Simulation summary

- La₅Ni₂Ge₅ [C2/m, No. 12]: r2SCAN La 5d PDOS at EF (states/eV/La atom) 0.59, La 4f PDOS at EF (states/eV/La atom) 0.090, Ni 3d PDOS at EF (states/eV/Ni atom) 0.62, Ge 4s PDOS at EF (states/eV/Ge atom) 0.029, Ge 4p PDOS at EF (states/eV/Ge atom) 0.51
- La₂FeCo₂ [Immm, No. 71]: r2SCAN La 5d PDOS at EF (states/eV/La atom) 0.68, La 4f PDOS at EF (states/eV/La atom) 0.078, Fe 3d PDOS at EF (states/eV/Fe atom) 0.61, Co 3d PDOS at EF (states/eV/Co atom) 0.62
- ThCrB₄ [Pbam, No. 55]: r2SCAN Th 6d PDOS at EF (states/eV/Th atom) 0.23, Th 5f PDOS at EF (states/eV/Th atom) 0.15, Cr 3d PDOS at EF (states/eV/Cr atom) 0.65, B 2p PDOS at EF (states/eV/B atom) 0.063
- AgAu5Zn2 [Pbam]: r2SCAN Ag 4d PDOS at EF (states/eV/Ag atom) 0.056, Au 5d PDOS at EF (states/eV/Au atom) 0.089, Zn 3d PDOS at EF (states/eV/Zn atom) 0.003
- Mg₂Rh₉Zn [P4/mmm, No. 123]: r2SCAN Rh 4d PDOS at EF (states/eV/Rh atom) 1.26, Zn 3d PDOS at EF (states/eV/Zn atom) 0.036
- SrRhO₂ [Cmcm, No. 63]: r2SCAN Sr 4d PDOS at EF (states/eV/Sr atom) 0.027, Rh 4d PDOS at EF (states/eV/Rh atom) 0.64, O 2p PDOS at EF (states/eV/O atom) 0.16
- Ba₂Ge₂Bi [P4/mbm, No. 127]: r2SCAN+rVV10 Ba 5d PDOS at EF (states/eV/Ba atom) 0.26, Ge 4s PDOS at EF (states/eV/Ge atom) 0.023, Ge 4p PDOS at EF (states/eV/Ge atom) 0.39, Bi 6s PDOS at EF (states/eV/Bi atom) 0.040, Bi 6p PDOS at EF (states/eV/Bi atom) 0.21
- Ag₅Zn₂Ga₄ [C2/m, No. 12]: r2SCAN Ag 4d PDOS at EF (states/eV/Ag atom) 0.050, Zn 3d PDOS at EF (states/eV/Zn atom) 0.007, Ga 4s PDOS at EF (states/eV/Ga atom) 0.074, Ga 4p PDOS at EF (states/eV/Ga atom) 0.35